Calculated properties

According to r2SCAN+rVV10, a randomly mixed alloy of (Bi0.6335As0.3665)2Te3 (space group R-3m) has a volume of 33.1 Å³ per atom.